Simulation summary

crystal & space group & method & remark & Seebeck coefficient along c at zero doping and T = 300 K [μV/K] & Seebeck coefficient along c at zero doping and T = 600 K [μV/K] & Seebeck coefficient along c at zero doping and T = 900 K [μV/K] \\
\hline
Y3WB7 & Cmcm & r2SCAN with spin–orbit coupling & The undoped crystal's own electrons and holes change the coefficient by 10 μV/K or more up to 10²¹ per cm³ at 300 K, up to 10²¹ at 600 K and up to 10²¹ at 900 K, and the second set's often at heavier doping and lower temperature too. Those values, of which some even have their sign reversed, hang on the overlap, and on giving electrons and holes the same relaxation time. r2SCAN can close a real gap. HSE06 gives these bands no gap & -23 & -5 & 0 \\